chromium germanium carbide MAX phase (P63/mmc) | HSEsol | spin magnetic moment of Cr 2.29 Bohr magnetons